## C54 Al2Ru (010) surface, film 6.0 angstroms in thickness
r²SCAN+rVV10 results
WF: 4.87 eV

## Nb2NiP (10-1) surface (P2_1/m), top layer P, then Nb
r2SCAN results
WF: 4.45 eV

## Rh3W2Zn (100) surface (P4/mmm), top layer W2Zn, then 3 Rh
r2SCAN results
WF: 4.15 eV

## Fe3Ni (21-30) surface (P6_3/mmc)
r2SCAN results
WF: 4.08 eV